Simulation summary

Ta$_{2}$ScSr$_{3}$O$_{9}$ in P-3m1
functional: r2SCAN
real part ε$_{1}$ of the complex permittivity for 633 nm light: 2.0
Im(ε) at 633 nm: 0.56

HfZr2Pt3Zn3 in Amm2
functional: PET-OMAD-S (machine-learned potential)
frequency of the lowest Γ-point optical mode (negative values denote imaginary frequencies): 90.09 cm⁻¹

Sc3ZrRh4 in R-3m
functional: r2SCAN
volume per atom: 17 Å^3/atom

Zr2MoGe2 in P4/mbm
functional: r2SCAN
volume per atom: 18 Å^3/atom

In$_{2}$Se in P-3m1
functional: r²SCAN+rVV10
remark: metallic, and in good metals electrons carry most of the heat
bulk/shear modulus ratio: 1.99
longitudinal sound velocity: 3.07 km/s
S-wave velocity V$_{S}$: 1.68 km/s
v$_{m}$: 1.88 km/s
θ$_{D}$: 187 K
minimum lattice thermal conductivity κ$_{min}$: 0.40 W/m·K

Co$_{3}$LiNa$_{4}$O$_{8}$ in C2/m
functional: r²SCAN+U
hole mass 3° off the a-axis: 2.4 m0
hole effective mass along b: 6.9 m0
effective hole mass along a direction tilted 3° from the normal to the a–b plane: 41 m0

orthorhombic SrHfO$_{3}$ (010)/cubic SrS (100)
functional: r²SCAN+rVV10 with HSE06 band edges
valence-band edge of the film above that of the substrate: -1.92 eV
conduction-band edge of the film above that of the substrate: 0.409 eV

NiLa$_{2}$Si$_{3}$ in Fmmm
functional: r2SCAN
volume per atom: 21 Å^3/atom

BSF in P2$_{1}$/m
functional: r²SCAN+rVV10
mean force-constant self-term for B: 369 N/m
mean force-constant self-term for S: 232 N/m
mean force-constant self-term for F: 246 N/m

Cu$_{2}$Mg$_{2}$Sc$_{3}$ in Cmmm
functional: r2SCAN
calculated energy band gap: 0.0 eV

AlRu$_{6}$Ti$_{5}$ in Immm
functional: r2SCAN
ε$_{2}$^inter(0.5 eV): 29
ε$_{2}$^inter(0.75 eV): 16
ε$_{2}$^inter(1 eV): 6.8
ε$_{2}$^inter(1.25 eV): 8.4
ε$_{2}$^inter(1.5 eV): 24
ε$_{2}$^inter(2 eV): 32

hexagonal Re (10-10)/orthorhombic Bi$_{2}$SiO$_{5}$ (110) stack
functional: r²SCAN+rVV10
remark: this method failed a lab check: work of separation
work of separation W$_{sep}$: 1.85 J m-2

Co$_{3}$Se$_{4}$O$_{10}$Cl$_{2}$ in C2/m, Cu-on-Co substitution (CuCo) (site 2 of 2), 1 of 6 replaced
functional: HSE06
remark: doubtful
calculated maximum gap around the Fermi energy: 2.865 eV

Ga$_{6}$ON$_{5}$ in P3m1
functional: r2SCAN
magnetization M: 0.0 μB/atom

P42/mnm CrO2(100) on I4/mmm Ba2PbO4(001)
functional: r²SCAN+rVV10
remark: this method failed a lab check: work of separation
work of separation W$_{sep}$: 0.79 J m-2

Ga$_{2}$Sr$_{2}$Ba in Cmc2$_{1}$
functional: r²SCAN+rVV10
atomisation energy per atom: 2.80 eV per atom
ρ: 3.95 g/cm^3